Q: What does r2SCAN with HSE06 band edges give for a bromine monovacancy in K3B6O10Br [R3m] (in the growth limit that most favours this defect)?
A: The defect formation energy ΔH_D,q (q = +1, E_F = E_V) is -3.06 eV, the defect formation energy ΔH_D,q (q = 0, E_F = E_V) is 1.56 eV and the defect formation energy ΔH_D,q (q = -1, E_F = E_V) is 7.84 eV.

Task: estimate the r2SCAN with HSE06 band edges result for an iodine substitutional on selenium in Ag2PSe3 (silver hexaselenohypodiphosphate) [P2_12_12_1] (4a site at x = 0.21, y = 0.88, z = 0.74, growth conditions giving the lowest defect formation energy).
Answer: defect formation energy ΔH_D,q (q = +1, E_F = E_V) 1.00 eV, defect formation energy ΔH_D,q (q = 0, E_F = E_V) 1.75 eV and defect formation energy ΔH_D,q (q = -1, E_F = E_V) 2.75 eV

Task: estimate the r2SCAN with HSE06 band edges result for a strontium monovacancy in Sr3Ga2O6 [I4/mmm] (4e (0, 0, 0.18), under optimal growth conditions for forming this defect) (remark: further charges may be stable).
Answer: defect formation energy ΔH_D,q (q = -1, E_F = E_V) 4.43 eV and defect formation energy ΔH_D,q (q = -2, E_F = E_V) 5.26 eV

Q: What does r2SCAN+rVV10 with HSE06 band edges give for a selenium monovacancy in LaSe2 (lanthanum diselenide) [P2_1/c] (4e (0.5, 0.68, 0.38), under optimal growth conditions for forming this defect) (remark: further charges may be stable)?
A: The defect formation energy ΔH_D,q (q = -2, E_F = E_V) is 0.59 eV.

Q: What does r2SCAN with HSE06 band edges give for La on Ca's site in SrCa5O6 [C2/m] (site 4h at 0 0.17 0.5, in the growth that favours it most)?
A: The defect formation energy ΔH_D,q (q = +1, E_F = E_V) is -3.78 eV and the defect formation energy ΔH_D,q (q = 0, E_F = E_V) is 1.38 eV.

Task: estimate the r2SCAN with HSE06 band edges result for S vacancy in BaSF [C2/m] (in the growth that favours it most).
Answer: defect formation energy ΔH_D,q (q = 0, E_F = E_V) 0.76 eV

Q: What does r2SCAN with HSE06 band edges give for S vacancy in Cu2CdSiSeS3 [Cm] (site 2a at 0.89 0 0.74, in the growth that favours it most)?
A: The defect formation energy ΔH_D,q (q = +2, E_F = E_V) is 0.91 eV, the defect formation energy ΔH_D,q (q = +1, E_F = E_V) is 2.00 eV, the defect formation energy ΔH_D,q (q = 0, E_F = E_V) is 1.70 eV, the defect formation energy ΔH_D,q (q = -1, E_F = E_V) is 3.73 eV and the defect formation energy ΔH_D,q (q = -2, E_F = E_V) is 5.93 eV.

Task: estimate the r2SCAN with HSE06 band edges result for P on Ge's site in chalcopyrite ZnGeP2 [I-42d] (in the growth that favours it most).
Answer: defect formation energy ΔH_D,q (q = +1, E_F = E_V) -0.09 eV, defect formation energy ΔH_D,q (q = 0, E_F = E_V) 1.40 eV and defect formation energy ΔH_D,q (q = -1, E_F = E_V) 3.09 eV

Q: What does r2SCAN with HSE06 band edges give for Zr on Y's site in YCuSe2 [P2/m] (site 1f at 0 0.5 0.5, in the growth that favours it most)?
A: The defect formation energy ΔH_D,q (q = +1, E_F = E_V) is -0.32 eV, the defect formation energy ΔH_D,q (q = 0, E_F = E_V) is 1.14 eV and the defect formation energy ΔH_D,q (q = -1, E_F = E_V) is 3.00 eV.

Task: estimate the r2SCAN with HSE06 band edges result for the oxygen self-interstitial in rutile tin dioxide (in the growth limit that most favours this defect).
Answer: defect formation energy ΔH_D,q (q = +2, E_F = E_V) 2.74 eV, defect formation energy ΔH_D,q (q = +1, E_F = E_V) 2.94 eV, defect formation energy ΔH_D,q (q = 0, E_F = E_V) 3.71 eV, defect formation energy ΔH_D,q (q = -1, E_F = E_V) 6.96 eV and defect formation energy ΔH_D,q (q = -2, E_F = E_V) 10.18 eV

Q: What does r2SCAN with HSE06 band edges give for a calcium monovacancy in CaMgP2O7 (calcium magnesium pyrophosphate) [P-1] (in the growth limit that most favours this defect)?
A: The defect formation energy ΔH_D,q (q = +2, E_F = E_V) is 3.47 eV, the defect formation energy ΔH_D,q (q = -1, E_F = E_V) is 4.55 eV and the defect formation energy ΔH_D,q (q = -2, E_F = E_V) is 6.93 eV.

Q: What does r2SCAN with HSE06 band edges give for a magnesium substitutional on scandium in Ba3Sc4O9 [R-3m] (growth environment most conducive to this defect, lattice site 6c (0, 0, 0.28))?
A: The defect formation energy ΔH_D,q (q = +1, E_F = E_V) is 1.16 eV.